crystal & space group & system & method & remark & result \\
\hline
CsCrF$_3$ & I4/mcm & - & r2SCAN+U & - & m$_e$* in the ab plane 7.3 m₀; electron mass parallel to the c-axis 1.1 m₀ \\
BaWC$_2$ & P1 & - & r2SCAN+rVV10 & the magnetic order is undecided & magnetic moment 0.0 μB per atom \\
amorphous Zr53Ta35Y12 oxide & - & - & r2SCAN+rVV10 & a learned potential made the glass & density 6.37 g/cm³ \\
YCo2Ge2 & I4/mmm & (001) surface, ending in half a plane of Y over Ge & r²SCAN & - & isotropic part of the surface stress tensor (positive for tension) 0.5 N/m \\
NiB & Cmcm & - & r2SCAN+rVV10 & - & magnetic moment 0.0 μB per atom \\
CuIn$_4$AlTe$_8$ & P$\bar{4}$2m & - & HSE & - & theoretical electronic band gap 1.0 eV \\
anti-Ruddlesden–Popper Ca$_4$As$_2$O & - & biaxially strained by +0.75% in the (100) plane & r²SCAN & - & hole conductivity effective mass (directional harmonic mean) 0.406 m₀; strain energy per atom 1.062 meV atom⁻¹; average in-plane stress (σ$_{xx}$ + σ$_{yy}$)/2 (tensile > 0) 1.085 GPa \\
Ag$_3$Mn$_3$VSe$_8$ & R$\bar{3}$m & - & HSE & - & theoretical band gap in one spin channel 2.20 eV \\
Sr$_2$Ca & R$\bar{3}$m & - & DFT-LDA & - & DOS within ~0.2 eV of E$_F$ 1.481 states/eV per atom; average electron speed at the Fermi level 2.549 10⁵ m/s \\
Hf$_2$Zn$_3$In & Fmmm & neutral In on the Hf site (next to 2 Hf, 2 In and 10 Zn), 36-atom host supercell, chemical potentials taken from the elemental phases & SevenNet-l3i5 (machine-learned potential) & - & defect formation enthalpy ΔH$_f$ 0.5 eV \\
YScBrCl$_2$ & C2/m & - & r2SCAN+rVV10 & - & distance to the convex hull 20 meV atom⁻¹; cohesive energy E$_c$ 4.53 eV per atom; density 3.52 g/cm³ \\
NaTlW2O8 & P2/c & - & r2SCAN shifted to the HSE06 gap & - & photon energy at which the direct absorption coefficient reaches 1 μm⁻¹ 4.04 eV; theoretical absorption onset relative to the band gap 0.13 eV; photon energy at which the direct absorption coefficient reaches 10 μm⁻¹ 4.16 eV; direct-transition absorption coefficient α(589 nm) 0.00 per μm; ideal solar conversion efficiency of a 0.5 micron thick PV cell without phonon-assisted absorption 0.0 % \\